Computed values

Q: What does r²SCAN give for AuSc4SeS2 (space group P2/m)?
A: The reflectivity at 450 nm is 43 %, the reflectivity at 550 nm is 49 %, the reflectivity at 633 nm is 53 % and the reflectivity at 650 nm is 52 %.

Q: What does GGA-PBEsol give for ordered Cd0.5Zn0.5Sc (space group P4/mmm)?
A: The density of electronic states g(E) within roughly 0.4 eV on either side of the Fermi level is 0.863 states/eV per atom and the highest phonon frequency at q = 0 for the cell used in the calculation is 226.3 1/cm.

Task: estimate the r²SCAN result for dineodymium tritelluride (Nd2Te3) (space group Pnma) (remark: 4f levels left out).
Answer: theoretical minimum direct energy gap 0.21 eV
Measurements on Nd2Te3 (Th3P4 type, I-43d) find a band gap of 0.6 eV.

Task: estimate the r²SCAN result for glassy iron-boron-carbon (56 at.% Fe, 34 at.% B and 10 at.% C) (remark: a learned potential made the glass).
Answer: density (d) 6.764 g/cm3, mean coordination number 10.9, mean nearest-neighbour bond distance 2.300 angstrom and energy of formation ΔE_f 0.107 eV atom⁻¹